Simulation summary

| Compound | Space group | Method | Bulk modulus B_0 [GPa] |
|---|---|---|---|
| hexagonal nickel zirconium antimonide Ni2ZrSb | P6_3/mmc | DFT-r2SCAN | 159 |